When Na2ZrSeO6 (R-3) (+2% biaxial strain in the (0001) plane) is calculated with HSE06+BSE, the E_b (lowest direct exciton) is 0.511 eV and the index of refraction at 589 nm (excitons included) is 2.055.
When a (100)-oriented film of Rb2AuCuTe2 (about 8 Å thick (on the ordered crystal's own axes), with K for the outermost Rb) is calculated with HSE06+BSE, the E_b (lowest direct exciton) is 0.980 eV and the excitation energy of the lowest-lying bright excitonic state is 1.188 eV.
We ran HSE06+BSE on KH2PO3S (Cm) and found that its E_b (lowest direct exciton) is 1.186 eV, its excitation energy of the lowest-lying bright excitonic state is 4.821 eV and its index of refraction at 589 nm (excitons included) is 1.770.